compound, space group, system, functional, remark, result
L12 TiRh3, -, -, DFT (r2SCAN), -, g(E_F) 0.83 per eV per atom
Ca3(AsO4)2, "R-3m, #166", -, DFT (r2SCAN), -, per cent change in a-axis length for a unit-cell volume change of 1 per cent 0.42; per cent change in c-axis length for a unit-cell volume change of 1 per cent 0.17
AgAuGe2Se2S4, "Cm, #8", -, HSE06+D3(BJ), -, theoretical E_gap 0.00 eV
ZnSe2, "P-42_1m, #113", -, r2SCAN+rVV10, -, theoretical E_gap 1.29 eV
AgCuTeO(100) surface, "P4/nmm, #129", t_film = 5.6 Å, DFT (r2SCAN), doubtful, density of states within about 0.2 eV of the Fermi energy 0.665 states/eV per atom
BaPdO3, P63cm, -, DFT (r2SCAN), -, largest longitudinal component of the piezoelectric stress tensor in any direction 0.63 C/m²; effective d_33 along the optimum direction 2.6 pC/N; highest shear-mode piezoelectric charge coefficient 2.0 pC/N; magnitude of the hydrostatic piezoelectric coefficient d_h 4.7 pC/N; maximum longitudinal piezoelectric voltage coefficient 14.7 mV m/N; largest electromechanical coupling k_t² 1.0 %
Y6Mg5Zn, "Cmmm, #65", -, DFT (r2SCAN), -, principal EFG component V_zz at the Zn site 0.28 ×10²¹ V/m²; EFG asymmetry (Zn) 0.08; magnitude of C_Q(Zn) 0.831 MHz; highest nuclear quadrupole resonance frequency of zinc 0.249 MHz
YNbO4, "P2/c, #13", 300 K, DFT (r2SCAN), -, third- to second-order force ratio F_3/F_2 in percent at classical thermal displacements 14; four-phonon percentage of the total scattering rate of heat-carrying phonons 4; percentage contribution of tunneling to thermal conductivity 6